Calculated properties

Within r2SCAN + SOC, AcSbO2Se in Cmcm is found to have a r2SCAN gap with the coupling of 2.57 eV. Within r2SCAN + SOC, C9H11NO6S in #2 is found to have a r2SCAN gap with the coupling of 2.36 eV. Within r2SCAN + SOC, CdGa2I2Br2 in #12 is found to have a r2SCAN gap with the coupling of 2.09 eV. Within r2SCAN + SOC, BaIn2Te2Se2 in #66 is found to have a r2SCAN gap with the coupling of 1.70 eV. Within r2SCAN + SOC, Cs4GeBr6 in #167 is found to have a r2SCAN gap with the coupling of 3.76 eV. Tl2ThTeO6 in #225 was studied in r2SCAN + SOC, where its r2SCAN gap with the coupling equals 2.69 eV. SrCO3 in #12 was studied in r2SCAN + SOC, where its r2SCAN gap with the coupling equals 4.95 eV.